Calculated properties

We ran DFT (r2SCAN) on ordered CoRh2Ga0.5Al0.5 (P4/mmm) and found that its Co 3d electron count per atom (filled states) is 7.5, its occupied Co 3d band centre relative to EF is -2.65 eV, its Rh 4d electron count per atom (filled states) is 8.4, its occupied Rh 4d band centre relative to EF is -2.81 eV, its Ga 4s electron count per atom (filled states) is 1.2 and its occupied Ga 4s band centre relative to EF is -7.27 eV.
We ran DFT (r2SCAN) on Sc2HfTaC4 (P2/m) and found that its size of the Ta NMR quadrupolar coupling CQ is 401 MHz and its max. NQR freq. (Ta) is 78.7 MHz.
We ran DFT (r2SCAN) on CaMgSn (P2_1/m) and found that its m*h,b is 0.24 m_0, its hole effective mass at 29° from the a axis is 0.46 m_0 and its effective mass of holes in the [101] direction is 0.58 m_0.
When LaBi5O9 (Cm) is calculated with DFT (r2SCAN), the V/N is 17 Å^3/atom.
When CdGePSb (I212121) is calculated with hybrid DFT (HSE06), the conduction-band effective mass is 0.05 m_0.
When the (10-10) surface of Rb2LiTiCl6 (P-3m1) (6.0 Å film) is calculated with hybrid DFT (HSE06), the CBM depth below vacuum is 2.5 eV.
When Y6PTe3Se2 (C2/m) is calculated with r2SCAN+rVV10, the ε″ (interband, 0.5 eV) is 33, the ε″ (interband, 0.75 eV) is 18, the ε″ (interband, 1 eV) is 18, the ε″ (interband, 1.25 eV) is 9.8, the ε″ (interband, 1.5 eV) is 14 and the ε″ (interband, 2 eV) is 6.5.
We ran DFT (r2SCAN) on CeEu3O6 (R-3) and found that its Ce 5d electron count per atom (filled states) is 1.4, its occupied Ce 5d band centre relative to EF is -4.06 eV, its Ce 4f electron count per atom (filled states) is 0.9, its occupied Ce 4f band centre relative to EF is -2.70 eV, its Eu 5d electron count per atom (filled states) is 1.1 and its occupied Eu 5d band centre relative to EF is -3.61 eV.
When MgSc2Hf3N6 (C2/m) is calculated with DFT (r2SCAN), the abs. cross section per particle volume (small sphere in water, 400–700 nm) is 21 μm²/μm³ and the abs. cross section per particle volume (small sphere in water, 700–1350 nm) is 21 μm²/μm³.
We ran DFT (r2SCAN) on Rb5TcO4F2 (Amm2) and found that its calculated direct band gap is 1.25 eV.
When CsDyVBr6 (P312) is calculated with r2SCAN+U+rVV10 shifted to the HSE06 gap, the long-wavelength index of refraction is 1.73, the electronic part of the relative permittivity (εel) is 3.01, the refractive index at a wavelength of 589 nm is 1.77, the optical birefringence (λ → ∞) is 0.013, the Δn at 589 nm is 0.016 and the Abbe number is 32.
We ran DFT (r2SCAN) on Ba2RhZn (P21/m) and found that its barium 5d density of states at the Fermi energy per eV per barium atom is 0.54, its rhodium 4d density of states at the Fermi energy per eV per rhodium atom is 0.24 and its zinc 3d density of states at the Fermi energy per eV per zinc atom is 0.007.